Calculated properties

Crystal & Symmetry & System & Theory & Calculated electronic band gap [eV] \\
\hline
monoclinic IrRb$_2$Cl$_2$F$_4$ & No. 12 & - & hybrid DFT (HSE06) & 2.22 \\
trigonal Al$_4$In$_2$As$_5$P & No. 156 & - & TASK & 2.00 \\
triclinic PtRbF$_6$ & No. 2 & - & hybrid DFT (HSE06) & 1.54 \\
orthorhombic InAl$_2$As$_3$ & No. 36 & ε_[001] = +1.5%, uniaxial & hybrid DFT (HSE06) & 1.85 \\
monoclinic EuRaF$_5$ & No. 15 & - & hybrid DFT (HSE06) & 5.26 \\
orthorhombic InGa$_4$Sb$_5$ & No. 44 & - & r²SCAN0 & 1.49 \\
MgGaAlSe4 & I-4 & - & hybrid DFT (HSE06) & 3.37 \\
triclinic Bi$_4$MgO$_8$ & No. 2 & - & hybrid DFT (HSE06) & 1.99 \\
monoclinic GaYI$_4$ & No. 12 & - & DD-r²SCANH & 2.53 \\
tetragonal Al$_4$InAs$_4$Sb & No. 119 & - & hybrid DFT (HSE06) & 1.66 \\
monoclinic Cu$_4$KAsS$_4$ & No. 4 & - & hybrid DFT (HSE06) & 2.25 \\
rhombohedral TiInSe$_2$ & No. 166 & - & hybrid DFT (HSE06) & 0.00 \\